First-principles data

CsRb3Tl2F6 (C2/m) was studied in r2SCAN, where its energy above hull equals 26 meV/atom, its cohesive energy equals 3.54 eV/atom, its density equals 5.50 g/cm³ and its formation energy with spin-orbit coupling equals -2.483 eV/atom. tetragonal Rb3Ca2I2Cl5 (I4/mmm) was studied in r²SCAN+rVV10, where its energy above hull equals 7 meV/atom, its cohesive energy equals 3.74 eV/atom, its density equals 3.11 g/cm³ and its formation energy with spin-orbit coupling equals -2.374 eV/atom. Within r²SCAN+rVV10, monoclinic CdZn2PBr3 (Pm) is found to have an energy above hull of 24 meV/atom, a cohesive energy of 2.55 eV/atom and a density of 4.52 g/cm³. tetragonal K4AgCl6 (P4/mnc) was studied in r²SCAN+rVV10, where its energy above hull equals 22 meV/atom, its cohesive energy equals 3.17 eV/atom and its density equals 2.72 g/cm³.